Within r2SCAN, Ti₂FeIr₂PtAl₂ (P4̄m2) is found to have a lowest Γ-point phonon frequency excluding acoustic modes (imaginary reported as negative) of 97.38 cm⁻¹.
Within r2SCAN, Ca₃TeO₆ (R3̄) is found to have a volume of 14.1 Å³/atom.
HgH₄Se (P1̄) was studied in HSE06, where its computed band gap in the presence of spin-orbit coupling equals 0.00 eV.
Lu2CdS4 (Fd-3m) was studied in r2SCAN, where its enthalpy of formation equals -1.92 eV atom⁻¹.